Calculated properties

At the r2SCAN+rVV10 level, YIn11N12 [P3m1, No. 156] shows a net moment of 0.00 μB per formula unit.
According to r2SCAN, AgBiO2 [R-3m, No. 166] has a magnetic moment of 0.00 μB per formula unit.
According to r2SCAN+rVV10, K2AgSbI6 [P-3, No. 147] has a magnetic moment per formula unit of 0.00 μB.
According to r2SCAN, AlNbO3 [P321, No. 150] has a magnetic moment of 0.00 μB per formula unit.
At the r2SCAN level, Ag8Al8PoS15 [C2, No. 5] shows a magnetic moment of 0.00 μB/formula unit.
At the r2SCAN+rVV10 level, Ca3Cu2Pb2As4 [P-3m1] shows a total magnetic moment per formula unit of 0.00 μB.
According to optB88-vdW, Na2Li2MoO4 [C2/m, No. 12] (remark: another spin order may be lower) has a total spin moment per formula unit of 2.00 μB.
At the r2SCAN+U level, RbNpWO6 [Imma, No. 74] shows a magnetic moment of 0.00 μB per formula unit.